formula; symmetry; method; result
BeGe₂Ti₆; No. 189; r2SCAN meta-GGA; "unit-cell volume 140.8 Å³; number of atoms in the cell 9"
OZn; No. 36; DFT (PBEsol); volume of the conventional unit cell (Z = 4) 93.58 Å³
BCaPdPt₃; No. 191; r2SCAN meta-GGA; "cell volume (Z = 2) 194.3 Å³; volume per atom 16.19 Å³"
AgGaTe2; I-42d; MACE-MPA-0+D3(BJ) (machine-learned potential); "unit cell volume 483.6 Å³; number of atoms in the cell 16"
BaO₆RuSr₂; No. 14; r2SCAN meta-GGA; volume of the conventional unit cell (20 atoms) 309.6 Å³
ordered Mg₀.₄Cd₀.₂Zn₀.₄Se; No. 119; WC; "unit cell volume 500.3 Å³; number of atoms in the cell 20"
Nb₂Ni; No. 12; HSE06 hybrid DFT; "volume of the conventional unit cell 91.33 Å³; number of atoms in the cell 6"
Al₄Cu₂LaSi; No. 25; r2SCAN meta-GGA; "unit cell volume 141.8 Å³; number of formula units Z 1; volume per atom 17.72 Å³"
Pd₃Ti₂; No. 63; SevenNet-0 (machine-learned potential); "volume of the unit cell 313.0 Å³; number of atoms in the cell 20"
B₄InZn; No. 47; DFT (PBEsol); unit cell volume (6 atoms) 60.17 Å³
IrLiO₆Rb₂; No. 225; r2SCAN meta-GGA; "unit-cell volume 552.5 Å³; number of formula units Z 4"
CoInO₆Sr; No. 163; PET-OMat-S (machine-learned potential); "cell volume V (18 atoms) 260.1 Å³; volume per atom 14.45 Å³"
As₄BaBe₄Cs; No. 123; DFT (PBE); "cell volume 210.5 Å³; number of atoms in the cell 10"
Na₃S₂Se₂Ta; No. 42; DFT-LDA; unit cell volume (Z = 4) 721.0 Å³
face-centered cubic Zr; -; r2SCAN meta-GGA; "conventional cell volume 93.24 Å³; number of atoms in the cell 4"
CdCl₂F₂Rb₂; No. 139; HSE06 hybrid DFT; "unit-cell volume 342.2 Å³; number of formula units Z 2"
Au₃Ca₂Cd₂Pd; No. 156; DFT (PBEsol); "cell volume V 168.0 Å³; number of atoms in the cell 8"
GdPtZn₂; No. 139; r2SCAN meta-GGA; "unit cell volume (8 atoms) 138.3 Å³; volume per atom 17.29 Å³"
CLaRu₂Zn₂; No. 123; vdW-DF-cx; "unit cell volume 93.05 Å³; number of formula units Z 1"
Ni₃PPd₃Si₂; No. 189; r2SCAN meta-GGA; volume of the unit cell (Z = 1) 111.2 Å³
CHgOTi; No. 156; optB88-vdW; unit-cell volume (4 atoms) 61.42 Å³
Ni₂Zn₃Zr; No. 191; N12; "conventional cell volume 83.68 Å³; number of atoms in the cell 6"
HfO₄Si; No. 51; MACE-MPA-0 (machine-learned potential); "unit cell volume 278.2 Å³; number of formula units Z 2"
BaPd6As4; P-6m2; r2SCAN meta-GGA; "unit-cell volume 194.8 Å³; number of atoms in the cell 11"
Fe₄Li₄Ni₃O₁₁; No. 107; r²SCAN+U; volume of the conventional unit cell (44 atoms) 388.1 Å³
BaK₂Na₄O₆Sr₂; No. 164; r²SCAN+rVV10; volume of the unit cell (Z = 1) 255.0 Å³
As₂MnNb; No. 164; DFT (PBE); "unit-cell volume 67.72 Å³; number of atoms in the cell 4"
As₃Ba₂BiZn₄; No. 11; r2SCAN meta-GGA; unit cell volume (20 atoms) 495.2 Å³
B2 WMo; Pm-3m; AM05; unit cell volume (2 atoms) 30.89 Å³
CoV; No. 129; PET-OMat-S (machine-learned potential); "cell volume 47.87 Å³; number of formula units Z 2"
CdF₄V; No. 14; r²SCAN+U; "unit cell volume 164.8 Å³; number of atoms in the cell 12"
CGe₃Sn; No. 8; PET-OMAD-S (machine-learned potential); cell volume (Z = 4) 391.4 Å³